First-principles data

PbCdF4 (P4/mmm)
functional: DFT (LDA)
volume of the conventional unit cell: 85.86 Å³
number of formula units Z: 1
volume per atom: 14.31 Å³